## PdBF5 (P4/n)
r²SCAN results
average volume per atom: 12.5 Å³/atom

## C8H8EuNO9 (P-1)
r²SCAN+rVV10 results
net magnetization: 0.22 μB per atom

## Mn5Sr5O13 (P4/m)
r²SCAN+U results
largest magnetic moment from the spin density integrated over an atomic sphere: 3.20 Bohr magnetons

## RaFe2S4 (I4/m)
r²SCAN shifted to the HSE06 gap results
calculated absorption edge offset above E_g: 0.30 eV
absorption threshold for vertical transitions at α = 10 μm⁻¹: 2.71 eV
optical absorption coefficient for vertical transitions at a wavelength of 589 nm: 0.00 per μm
photovoltaic efficiency limit of a 0.5 μm film from direct optical transitions: 7.7 %